First-principles data

| Crystal | Space group | Theory | Result |
|---|---|---|---|
| SrAuZn | #62 | r²SCAN+D3(BJ) | volume of the conventional unit cell (Z = 4) 276.9 Å³ |
| YAlSi2 | #164 | LDA | unit cell volume (8 atoms) 148.8 Å³ |
| Mg3(PO4)2 | P21/c | r2SCAN | unit cell volume 580.8 Å³; number of formula units Z 4; volume per atom 11.17 Å³ |
| Y3Ge7 | #65 | PET-OMat-S (machine-learned potential) | unit cell volume (Z = 2) 417.5 Å³ |
| Zr3Te2S2Cl4 | #10 | HSEsol | unit cell volume (Z = 1) 319.1 Å³ |
| MoO3 | Pc | r²SCAN+rVV10 | cell volume V (Z = 4) 202.4 Å³; volume per atom 12.65 Å³ |
| half-Heusler TaFeSb | F-43m | PBE | volume of the conventional unit cell 210.9 Å³; number of formula units Z 4 |
| Pt5Ge | C2/m | HSE06 | unit-cell volume (Z = 2) 182.6 Å³ |
| Fe3P | #82 | PBEsol, at 300 K with vibrations, on the crystal relaxed again in that | volume of the conventional unit cell 345.3 Å³; number of formula units Z 8; volume per atom 10.79 Å³ |
| ErCoAlGa | #36 | PET-OMat-S (machine-learned potential) | conventional cell volume 274.4 Å³; number of formula units Z 4 |
| La2W4Si3GeC2 | #107 | r2SCAN | cell volume V 396.5 Å³; number of formula units Z 2 |
| La2PbZrO6 | #148 | r²SCAN+rVV10 | cell volume V (hexagonal axes, Z = 3) 483.4 Å³ |
| YAgGe | #186 | LDA | cell volume (6 atoms) 118.1 Å³ |
| berdesinskiite (TiV2O5) | - | r²SCAN+U | unit cell volume 336.3 Å³; number of formula units Z 4; volume per atom 10.51 Å³ |
| NiRhIr2 | #12 | r2SCAN | unit-cell volume (Z = 2) 106.8 Å³ |
| ZrVPd2Si4 | #47 | WC | conventional cell volume (8 atoms) 115.0 Å³; volume per atom 14.37 Å³ |
| Al4PAs3 | #115 | PET-OMAD-S (machine-learned potential) | volume of the conventional unit cell 178.0 Å³; number of formula units Z 1 |
| WNb2Rh3 | P4/mmm | HSE06 | conventional cell volume 90.37 Å³; number of formula units Z 1; volume per atom 15.06 Å³ |
| AuAgZn2 | #225 | PBE | volume of the conventional unit cell (Z = 4) 257.5 Å³ |
| VP2O7 | #14 | r²SCAN+U | cell volume 211.6 Å³; number of formula units Z 2; volume per atom 10.58 Å³ |
| VFe2Ge | I4/mmm | PBEsol | conventional cell volume (Z = 2) 90.32 Å³; volume per atom 11.29 Å³ |
| Sb2Te3 | #164 | r²SCAN+D3(BJ) | unit cell volume (Z = 1) 166.7 Å³ |
| K2NbO3F | #107 | PBEsol | volume of the conventional unit cell 212.7 Å³; number of atoms in the cell 14; volume per atom 15.19 Å³ |
| AgSnSe2 | #166 | r2SCAN | unit cell volume (hexagonal axes) 276.6 Å³; number of formula units Z 3; volume per atom 23.05 Å³ |